Calculated properties

MgAlPSe (space group R3m) was studied in r²SCAN, where its energy of formation equals -1.0 eV/atom.
Within r2SCAN+rVV10, VSbO3 (space group R-3) is found to have an energy of formation of -2.1 eV/atom.
Sr4Cu2WMoO12 (space group P4/m) was studied in r²SCAN, where its energy of formation equals -2.5 eV/atom.
Within vdW-DF-cx, PbHgZn2Se4 (space group P3m1) is found to have an energy of formation of -0.4 eV/atom.
Within r²SCAN, Ag6HgGa (space group P4/mmm) is found to have an energy of formation of 0.0 eV/atom.
Within PBEsol, Na2ThAs2 (space group P-3m1) is found to have an energy of formation of -0.8 eV/atom.
Within HSE06+D3, PbSiAs2 (space group I-42d) is found to have an energy of formation of 0.0 eV/atom.
Within r²SCAN, Er2Ir3Sn5 (space group Cmc21) is found to have an energy of formation of -0.7 eV/atom.
Within PBEsol, LiCuIn2Te4 (space group I-42m) is found to have an energy of formation of -0.4 eV/atom.
Within r2SCAN+rVV10, YScI6 (space group C2) is found to have an energy of formation of -1.5 eV/atom.
Hf2AuIn (space group P4/mmm) was studied in r²SCAN, where its energy of formation equals -0.4 eV/atom.
Within r²SCAN, Ag6ZnIn3 (space group P21/m) is found to have an energy of formation of 0.0 eV/atom.